Formula, Symmetry, Method, Spin polarization at the Fermi level [%]
TiVZn4, P4/mmm, DFT-r2SCAN, 0.0
monoclinic Ta5NbTe12, C2/m, r²SCAN+rVV10, -5
cubic perovskite SrNiO3, -, r²SCAN+U, 100
4H-NbSe2, P-6m2, r²SCAN+rVV10, -46